With r2SCAN+rVV10, we obtain for monoclinic ordered Mg₀.₅Zn₀.₅Te (Cm) an average on-site harmonic force constant for magnesium of 87 N/m, an average on-site harmonic force constant for zinc of 78 N/m and an average on-site harmonic force constant for tellurium of 107 N/m.
Calculations on monoclinic C₄H₃AgN₂O (P2₁/c) with r2SCAN+rVV10 yield an average on-site harmonic force constant for silver of 81 N/m, an average on-site harmonic force constant for carbon of 823 N/m, an average on-site harmonic force constant for oxygen of 398 N/m, an average on-site harmonic force constant for nitrogen of 601 N/m and an average on-site harmonic force constant for hydrogen of 234 N/m.